Calculated properties

C20H15ClN2O (P-1)
functional: r²SCAN+rVV10
electric field gradient (EFG) Vzz at oxygen nuclei: -15.2 ×10²¹ V/m²
asymmetry parameter of the electric field gradient at O: 0.11
O quadrupolar coupling constant CQ (absolute value): 9.41 MHz
highest ν_NQR(O): 2.82 MHz
electric field gradient (EFG) Vzz at chlorine nuclei: 2.56 ×10²¹ V/m²
asymmetry parameter of the electric field gradient at Cl: 0.71

ZnCo(PO4)(OH) (P-1), T/K = 300
functional: r²SCAN+U
percentage ratio of third-order to harmonic forces under classical thermal sampling: 15
percentage share of four-phonon interactions in the scattering of heat-conducting phonons: 18
percentage of lattice thermal conductivity from wave-like tunnelling: 8

Pd4Cu5 (I4/mmm)
functional: HSE06
remark: doubtful: it includes the strain energy of another functional's geometry
formation energy from the elements: -0.2 eV/atom

BaO-terminated BaZrO3(001)/CuPd(110) interface
functional: r²SCAN+rVV10
metal–substrate distance: 2.42 angstrom